With DFT-r2SCAN, we obtain for YB12 (space group Fm-3m) an E_hull of 0.0 meV per atom, an E_coh of 6.30 eV atom⁻¹, a density of states at the Fermi level of 0.07 per eV per atom, a bare electronic specific heat coefficient γ of 2.2 mJ/(mol K²) and a ρ_calc of 3.46 g/cc. Experiment gives it a density of 3.44 g/cm³ (cubic, theoretical (X-ray) density). Calculations on V3Fe5B2 (space group P4/mbm) with DFT-r2SCAN yield an E_hull of 249 meV per atom, an E_coh of 5.14 eV atom⁻¹, a density of states at the Fermi level of 0.38 per eV per atom, a bare electronic specific heat coefficient γ of 8.8 mJ/(mol K²) and a ρ_calc of 7.44 g/cc. With PBEsol+DMFT, we obtain for Pt4NiAl2Si3 (space group Amm2) an electronic specific heat coefficient Cel/T of 7.16 mJ/(mol K²). With DFT-r2SCAN, we obtain for ZrMn11B (space group P1) an E_hull of 152 meV per atom, an E_coh of 3.64 eV atom⁻¹, a density of states at the Fermi level of 0.42 per eV per atom, a bare electronic specific heat coefficient γ of 13.0 mJ/(mol K²) and a ρ_calc of 6.46 g/cc. Calculations on Ti6CSb2 (space group I4/mmm) with DFT-r2SCAN yield an E_hull of 74 meV per atom, an E_coh of 5.09 eV atom⁻¹, a density of states at the Fermi level of 0.64 per eV per atom, a bare electronic specific heat coefficient γ of 13.50 mJ/(mol K²), a ρ_calc of 6.16 g/cc and a ΔEf with SOC of -0.552 eV atom⁻¹. With DFT-r2SCAN, we obtain for Sc6Ru2Al (space group Immm) an E_hull of 46 meV per atom, an E_coh of 4.90 eV atom⁻¹, a density of states at the Fermi level of 0.75 per eV per atom, a bare electronic specific heat coefficient γ of 15.84 mJ/(mol K²) and a ρ_calc of 4.45 g/cc. Calculations on BaGdO2 (space group R-3m) with DFT-r2SCAN yield a vibrational entropy S_vib at T = 50 K of 11.2 J/(mol K), a vibrational entropy S_vib at T = 100 K of 36.8 J/(mol K), a vibrational entropy S_vib at T = 200 K of 82.8 J/(mol K), a vibrational entropy S_vib at T = 298 K of 116.8 J/(mol K), a vibrational entropy S_vib at T = 600 K of 182.4 J/(mol K) and a vibrational entropy S_vib at T = 1000 K of 232.8 J/(mol K). With DFT-r2SCAN, we obtain for PbFCl-type BaHCl a constant-volume heat capacity (Cv, 50 K) of 23.7 J/(mol K), a constant-volume heat capacity (Cv, 100 K) of 40.2 J/(mol K), a constant-volume heat capacity (Cv, 200 K) of 49.8 J/(mol K), a constant-volume heat capacity (Cv, 298 K) of 57.0 J/(mol K), a constant-volume heat capacity (Cv, 600 K) of 68.1 J/(mol K) and a constant-volume heat capacity (Cv, 1000 K) of 72.0 J/(mol K). Calculations on YTiSbO6 (space group P312) with DFT-r2SCAN yield a vibrational entropy S_vib at T = 50 K of 9.0 J/(mol K), a vibrational entropy S_vib at T = 100 K of 36.0 J/(mol K), a vibrational entropy S_vib at T = 200 K of 100.8 J/(mol K), a vibrational entropy S_vib at T = 298 K of 160.2 J/(mol K), a vibrational entropy S_vib at T = 600 K of 293.4 J/(mol K) and a vibrational entropy S_vib at T = 1000 K of 402.3 J/(mol K). With DFT-r2SCAN, we obtain for Sc3ZnAl3Si2 (space group P-62m) an E_hull of 23 meV per atom, an E_coh of 4.34 eV atom⁻¹, a density of states at the Fermi level of 0.52 per eV per atom, a bare electronic specific heat coefficient γ of 10.98 mJ/(mol K²) and a ρ_calc of 3.64 g/cc. Calculations on LaPt2CuAl (space group I-4m2) with DFT-r2SCAN yield an E_hull of 59 meV per atom, an E_coh of 5.48 eV atom⁻¹, a density of states at the Fermi level of 0.41 per eV per atom, a bare electronic specific heat coefficient γ of 4.80 mJ/(mol K²), a ρ_calc of 10.79 g/cc and a ΔEf with SOC of -0.903 eV atom⁻¹. With r2SCAN+rVV10, we obtain for RbBiS2 (space group R-3m) a constant-volume heat capacity (Cv, 50 K) of 42.8 J/(mol K), a constant-volume heat capacity (Cv, 100 K) of 72.8 J/(mol K), a constant-volume heat capacity (Cv, 200 K) of 91.2 J/(mol K), a constant-volume heat capacity (Cv, 298 K) of 95.6 J/(mol K), a constant-volume heat capacity (Cv, 600 K) of 98.8 J/(mol K) and a constant-volume heat capacity (Cv, 1000 K) of 99.2 J/(mol K). Calculations on TiV2Mn (space group Immm) with PBEsol+DMFT yield an electronic specific heat coefficient Cel/T of 13.384 mJ/(mol K²). With DFT-r2SCAN, we obtain for HfGeAs (space group P4/nmm) an E_hull of 54 meV per atom, an E_coh of 5.08 eV atom⁻¹, a density of states at the Fermi level of 0.31 per eV per atom, a bare electronic specific heat coefficient γ of 2.19 mJ/(mol K²), a ρ_calc of 9.78 g/cc and a ΔEf with SOC of -0.714 eV atom⁻¹. With PBEsol+DMFT, we obtain for Ta2MoCN2 (space group Ama2) an electronic specific heat coefficient Cel/T of 2.166 mJ/(mol K²). With r2SCAN, quasi-harmonic to first order, at constant pressure, with the electrons' part, if any, we obtain for rock-salt NbC a heat capacity at constant pressure at 300 K (r2SCAN) of 38.4 J/(mol K). Experimentally, NbC (Fm-3m) has a heat capacity of 8.88 cal/(mol K) (298 K). With DFT-r2SCAN, we obtain for Y3Ir8Cu (space group R3m) an E_hull of 75 meV per atom, an E_coh of 6.68 eV atom⁻¹, a density of states at the Fermi level of 0.82 per eV per atom, a bare electronic specific heat coefficient γ of 23.3 mJ/(mol K²), a ρ_calc of 14.88 g/cc and a ΔEf with SOC of -0.588 eV atom⁻¹. Calculations on Ca3La3YS8 (space group R-3m) with r2SCAN+rVV10 yield an E_hull of 72 meV per atom, an E_coh of 5.64 eV atom⁻¹, a density of states at the Fermi level of 0.29 per eV per atom, a bare electronic specific heat coefficient γ of 10.2 mJ/(mol K²) and a ρ_calc of 3.86 g/cc. Calculations on Ce3Pd20Si6 (space group Fm-3m) with DFT-r2SCAN yield an E_hull of 0.0 meV per atom, an E_coh of 5.01 eV atom⁻¹, a density of states at the Fermi level of 0.49 per eV per atom, a bare electronic specific heat coefficient γ of 33.9 mJ/(mol K²) and a ρ_calc of 9.68 g/cc. Calculations on CrGeSbO6 (space group P42nm) with r2SCAN+U yield a vibrational entropy S_vib at T = 50 K of 3.6 J/(mol K), a vibrational entropy S_vib at T = 100 K of 20.7 J/(mol K), a vibrational entropy S_vib at T = 200 K of 74.7 J/(mol K), a vibrational entropy S_vib at T = 298 K of 128.7 J/(mol K), a vibrational entropy S_vib at T = 600 K of 256.5 J/(mol K) and a vibrational entropy S_vib at T = 1000 K of 363.6 J/(mol K). Calculations on V2Se3 (space group Cm) with PBEsol+DMFT yield an electronic specific heat coefficient Cel/T of 11.370 mJ/(mol K²). With r2SCAN+rVV10, we obtain for BaLaAgS3 (space group Pnma) a vibrational entropy S_vib at T = 50 K of 31.2 J/(mol K), a vibrational entropy S_vib at T = 100 K of 84.0 J/(mol K), a vibrational entropy S_vib at T = 200 K of 166.2 J/(mol K), a vibrational entropy S_vib at T = 298 K of 220.8 J/(mol K), a vibrational entropy S_vib at T = 600 K of 322.8 J/(mol K) and a vibrational entropy S_vib at T = 1000 K of 398.4 J/(mol K). With DFT-r2SCAN, we obtain for Hf3RhIrCuAl3 (space group P-6) an E_hull of 8 meV per atom, an E_coh of 5.94 eV atom⁻¹, a density of states at the Fermi level of 0.24 per eV per atom, a bare electronic specific heat coefficient γ of 5.04 mJ/(mol K²), a ρ_calc of 10.82 g/cc and a ΔEf with SOC of -0.795 eV atom⁻¹. Calculations on BaAsS3 (space group P21/c) with r2SCAN+rVV10 yield a vibrational entropy S_vib at T = 50 K of 24.5 J/(mol K), a vibrational entropy S_vib at T = 100 K of 64.0 J/(mol K), a vibrational entropy S_vib at T = 200 K of 126.0 J/(mol K), a vibrational entropy S_vib at T = 298 K of 169.5 J/(mol K), a vibrational entropy S_vib at T = 600 K of 252.5 J/(mol K) and a vibrational entropy S_vib at T = 1000 K of 315.0 J/(mol K).